r2SCAN+rVV10 gives Ba$_{4}$BiAsO (I4mm, no. 107) a nearest neighbours (Ba–O) of 2.56 Å, a nearest neighbours (Ba–As) of 3.26 Å and a nearest neighbours (Ba–Bi) of 3.59 Å.